Calculations on a (1 1 0) slab of tetragonal Sr3Ca4Zn (P4/mmm) (8.2-Å-thick slab) with GGA-PBEsol yield an electron work function of 2.69 eV.
With r²SCAN, we obtain for the (101) surface of ZrNi2Al5 (I4/mmm) (ending in Al over Al and Ni) an electron work function of 4.29 eV.
Calculations on the (0001) surface of LaPt2Zn3 (P6/mmm) (ending in 3 Zn over LaPt2) with r²SCAN yield an electron work function of 4.38 eV.
Calculations on a (1 3 0) slab of orthorhombic Nb4SiC2 (Cmcm) with r²SCAN yield an electron work function of 4.15 eV.
With r²SCAN, we obtain for a (1 0 0) slab of tetragonal Zr4AgIn3 (I4/mmm) an electron work function of 3.89 eV.
With r²SCAN, we obtain for a (1 1 0) slab of orthorhombic AuAg4Sn (Amm2) (7.7-Å-thick slab) (remark: doubtful: the cells may differ in a second way, such as a distortion that only some of them made, so their differences needn't come from the stated change) an electron work function of 4.53 eV.
With GGA-PBEsol, we obtain for a (10-10) slab of hexagonal MgLaAg2 (P63/mmc) (8.3-Å-thick slab) an electron work function of 3.24 eV.
With r²SCAN, we obtain for a (1 3 0) slab of orthorhombic Zr4BN2 (Cmcm) an electron work function of 3.43 eV.
With GGA-PBEsol, we obtain for the (112) surface of LiSc2Zn4Al (P4/mmm) an electron work function of 4.07 eV.
Calculations on a (0 0 1) slab of tetragonal yttrium disulfide (YS2) (P4/nmm) with r2SCAN+rVV10 yield an electron work function of 5.50 eV.
With r²SCAN, we obtain for the (211) surface of Sc2NiGa (Fm-3m) an electron work function of 3.41 eV.
Calculations on a (0001) slab of hexagonal NiNb3Se6 (P6322) (Ni-terminated, with 3 Se beneath) with r²SCAN yield an electron work function of 4.14 eV.